Simulation summary

| Compound | Space group | Functional | Result |
|---|---|---|---|
| ZnPt5Ti6 | C2/m | r2SCAN | 3d-projected local density of states at the Fermi level per eV per titanium atom 0.91; 5d-projected local density of states at the Fermi level per eV per platinum atom 0.24; 3d-projected local density of states at the Fermi level per eV per zinc atom 0.027 |
| SnCuIr2 | Fm-3m | r2SCAN | 5d-projected local density of states at the Fermi level per eV per iridium atom 0.42; 3d-projected local density of states at the Fermi level per eV per copper atom 0.18; 5s-projected local density of states at the Fermi level per eV per tin atom 0.011; 5p-projected local density of states at the Fermi level per eV per tin atom 0.096 |
| Fe3Gd2Si5 | P4/mnc | r2SCAN | 5d-projected local density of states at the Fermi level per eV per gadolinium atom 0.19; 4f-projected local density of states at the Fermi level per eV per gadolinium atom 0.021; 3d-projected local density of states at the Fermi level per eV per iron atom 0.45; 3p-projected local density of states at the Fermi level per eV per silicon atom 0.088 |
| Hf2N | Pnnm | r2SCAN | 5d-projected local density of states at the Fermi level per eV per hafnium atom 0.47; 2p-projected local density of states at the Fermi level per eV per nitrogen atom 0.087 |
| Zr5Ge2Si2 | Cmce | r2SCAN | 4d-projected local density of states at the Fermi level per eV per zirconium atom 0.90; 4s-projected local density of states at the Fermi level per eV per germanium atom 0.014; 4p-projected local density of states at the Fermi level per eV per germanium atom 0.21; 3p-projected local density of states at the Fermi level per eV per silicon atom 0.10 |
| Sr4N2Br | R-3m | r2SCAN+rVV10 | 4d-projected local density of states at the Fermi level per eV per strontium atom 0.12; 2p-projected local density of states at the Fermi level per eV per nitrogen atom 0.059; 4p-projected local density of states at the Fermi level per eV per bromine atom 0.001 |
| CuNi2Ta | I4/mmm | r2SCAN | 5d-projected local density of states at the Fermi level per eV per tantalum atom 0.89; 3d-projected local density of states at the Fermi level per eV per nickel atom 0.49; 3d-projected local density of states at the Fermi level per eV per copper atom 0.071 |
| Ca4Ni | Ibam | r2SCAN | 3d-projected local density of states at the Fermi level per eV per calcium atom 0.53; 3d-projected local density of states at the Fermi level per eV per nickel atom 0.24 |
| Ru2MnSc | P4/mmm | r2SCAN | 3d-projected local density of states at the Fermi level per eV per scandium atom 0.32; 3d-projected local density of states at the Fermi level per eV per manganese atom 0.50; 4d-projected local density of states at the Fermi level per eV per ruthenium atom 0.68 |
| La4SbAsSe2 | P2/m | r2SCAN+rVV10 | 4p-projected local density of states at the Fermi level per eV per selenium atom 0.054 |
| Chevrel Mo6LiSe8 | - | r2SCAN | 4d-projected local density of states at the Fermi level per eV per molybdenum atom 0.98; 4p-projected local density of states at the Fermi level per eV per selenium atom 0.41 |
| Ag3Y2Ca | P4/mmm | r2SCAN | 3d-projected local density of states at the Fermi level per eV per calcium atom 0.47; 4d-projected local density of states at the Fermi level per eV per yttrium atom 0.93; 4d-projected local density of states at the Fermi level per eV per silver atom 0.055 |
| Cu4MgGa2Al2O20As4 | P1 | r2SCAN+U | 3d-projected local density of states at the Fermi level per eV per copper atom 1.86; 4s-projected local density of states at the Fermi level per eV per gallium atom 0.002; 4p-projected local density of states at the Fermi level per eV per gallium atom 0.009; 3p-projected local density of states at the Fermi level per eV per aluminum atom 0.011; 4s-projected local density of states at the Fermi level per eV per arsenic atom 0.013; 4p-projected local density of states at the Fermi level per eV per arsenic atom 0.025 |
| Ir3La8Te4Se | R-3m | r2SCAN+rVV10 | 5d-projected local density of states at the Fermi level per eV per lanthanum atom 0.92; 4f-projected local density of states at the Fermi level per eV per lanthanum atom 0.086; 5d-projected local density of states at the Fermi level per eV per iridium atom 0.12; 5s-projected local density of states at the Fermi level per eV per tellurium atom 0.011; 5p-projected local density of states at the Fermi level per eV per tellurium atom 0.13; 4p-projected local density of states at the Fermi level per eV per selenium atom 0.096 |
| Ni4MgB4 | P4_2/n | r2SCAN | 3d-projected local density of states at the Fermi level per eV per nickel atom 0.59; 2p-projected local density of states at the Fermi level per eV per boron atom 0.37 |
| Sn2Rh3Y | P6/mmm | r2SCAN | 4d-projected local density of states at the Fermi level per eV per yttrium atom 0.46; 4d-projected local density of states at the Fermi level per eV per rhodium atom 0.34; 5s-projected local density of states at the Fermi level per eV per tin atom 0.036; 5p-projected local density of states at the Fermi level per eV per tin atom 0.25 |
| Sc4CoAl | F-43m | r2SCAN | 3d-projected local density of states at the Fermi level per eV per scandium atom 0.69; 3d-projected local density of states at the Fermi level per eV per cobalt atom 0.32; 3p-projected local density of states at the Fermi level per eV per aluminum atom 0.30 |
| Pd2CuAl | P4/mmm | r2SCAN | 4d-projected local density of states at the Fermi level per eV per palladium atom 0.089; 3d-projected local density of states at the Fermi level per eV per copper atom 0.062; 3p-projected local density of states at the Fermi level per eV per aluminum atom 0.21 |
| B2 RhY | Pm-3m | r2SCAN | 4d-projected local density of states at the Fermi level per eV per yttrium atom 0.31; 4d-projected local density of states at the Fermi level per eV per rhodium atom 0.42 |
| CeYbP2O8 | C2 | r2SCAN+U | 5d-projected local density of states at the Fermi level per eV per cerium atom 0.012; 4f-projected local density of states at the Fermi level per eV per cerium atom 4.83; 5d-projected local density of states at the Fermi level per eV per ytterbium atom 0.015; 4f-projected local density of states at the Fermi level per eV per ytterbium atom 4.70; 3p-projected local density of states at the Fermi level per eV per phosphorus atom 0.003; 2p-projected local density of states at the Fermi level per eV per oxygen atom 0.028 |
| MnNbP | P-62m | r2SCAN | 4d-projected local density of states at the Fermi level per eV per niobium atom 0.64; 3d-projected local density of states at the Fermi level per eV per manganese atom 0.51; 3p-projected local density of states at the Fermi level per eV per phosphorus atom 0.069 |
| Al12Au7Ba2 | P-6 | r2SCAN | 5d-projected local density of states at the Fermi level per eV per barium atom 0.40; 5d-projected local density of states at the Fermi level per eV per gold atom 0.076; 3p-projected local density of states at the Fermi level per eV per aluminum atom 0.30 |
| La2Pt3Zn4Ga | P-4m2 | r2SCAN | 5d-projected local density of states at the Fermi level per eV per lanthanum atom 0.79; 4f-projected local density of states at the Fermi level per eV per lanthanum atom 0.10; 5d-projected local density of states at the Fermi level per eV per platinum atom 0.21; 3d-projected local density of states at the Fermi level per eV per zinc atom 0.010; 4s-projected local density of states at the Fermi level per eV per gallium atom 0.077; 4p-projected local density of states at the Fermi level per eV per gallium atom 0.54 |
| ZrAuTe2 | Amm2 | r2SCAN+rVV10 | 5d-projected local density of states at the Fermi level per eV per gold atom 0.12; 4d-projected local density of states at the Fermi level per eV per zirconium atom 0.63; 5s-projected local density of states at the Fermi level per eV per tellurium atom 0.011; 5p-projected local density of states at the Fermi level per eV per tellurium atom 0.17 |
| Cu2GeTe3 | P1 | r2SCAN+rVV10 | 3d-projected local density of states at the Fermi level per eV per copper atom 0.10; 4s-projected local density of states at the Fermi level per eV per germanium atom 0.11; 4p-projected local density of states at the Fermi level per eV per germanium atom 0.036; 5s-projected local density of states at the Fermi level per eV per tellurium atom 0.007; 5p-projected local density of states at the Fermi level per eV per tellurium atom 0.23 |
| La2AuIn | P4/mmm | r2SCAN | 5d-projected local density of states at the Fermi level per eV per lanthanum atom 1.01; 4f-projected local density of states at the Fermi level per eV per lanthanum atom 0.11; 5d-projected local density of states at the Fermi level per eV per gold atom 0.090; 5s-projected local density of states at the Fermi level per eV per indium atom 0.040; 5p-projected local density of states at the Fermi level per eV per indium atom 0.44 |
| Pt2PdBa2 | Immm | r2SCAN | 5d-projected local density of states at the Fermi level per eV per barium atom 0.15; 4d-projected local density of states at the Fermi level per eV per palladium atom 0.37; 5d-projected local density of states at the Fermi level per eV per platinum atom 0.24 |
| GaScY | Pnma | r2SCAN | 4d-projected local density of states at the Fermi level per eV per yttrium atom 0.63; 3d-projected local density of states at the Fermi level per eV per scandium atom 0.65; 4s-projected local density of states at the Fermi level per eV per gallium atom 0.008; 4p-projected local density of states at the Fermi level per eV per gallium atom 0.32 |
| Sr2Zn5Al | Cmcm | r2SCAN | 4d-projected local density of states at the Fermi level per eV per strontium atom 0.88; 3d-projected local density of states at the Fermi level per eV per zinc atom 0.008; 3p-projected local density of states at the Fermi level per eV per aluminum atom 0.81 |
| SnFe7N2 | P4/mmm | r2SCAN | 3d-projected local density of states at the Fermi level per eV per iron atom 0.58; 5s-projected local density of states at the Fermi level per eV per tin atom 0.083; 5p-projected local density of states at the Fermi level per eV per tin atom 0.11; 2p-projected local density of states at the Fermi level per eV per nitrogen atom 0.062 |
| CuRhTi | C2/c | r2SCAN | 3d-projected local density of states at the Fermi level per eV per titanium atom 0.66; 4d-projected local density of states at the Fermi level per eV per rhodium atom 0.18; 3d-projected local density of states at the Fermi level per eV per copper atom 0.069 |
| Ru2NbHf | Pmma | r2SCAN | 5d-projected local density of states at the Fermi level per eV per hafnium atom 0.20; 4d-projected local density of states at the Fermi level per eV per niobium atom 1.20; 4d-projected local density of states at the Fermi level per eV per ruthenium atom 0.64 |